DFT results

When C₁₀H₁₂CuN₈S₂ (#14) is calculated with HSE, the computed band gap is 3.21 eV.
When Na2NbVS4 (P-6m2) is calculated with HSE, the computed band gap is 0.51 eV.
We ran HSE on Ba₃BiRuIrO₉ (#9) and found that its computed band gap is 1.51 eV.
When CsYO₂ (#194) is calculated with HSE, the computed band gap is 4.14 eV.